{"compound": "CaMgTe2", "space_group": "P4/mmm", "method": "DFT (r2SCAN)", "volume per atom [Å³/atom]": 30}
{"compound": "K2CaIBr3", "space_group": "Cm", "system": "+3% uniaxial strain along [010]", "method": "DFT-PBEsol", "volume per atom [Å³/atom]": 34}